Crystal; Symmetry; Functional; Result
Zr3Bi; P4/mmm; r2SCAN; "Zr 4d partial density of states at the Fermi level per eV per Zr atom 1.10; Bi 6s partial density of states at the Fermi level per eV per Bi atom 0.018; Bi 6p partial density of states at the Fermi level per eV per Bi atom 0.15"
ScFe3Co8Ga4; R-3m; r2SCAN; net magnetic moment μ 0.99 μB/atom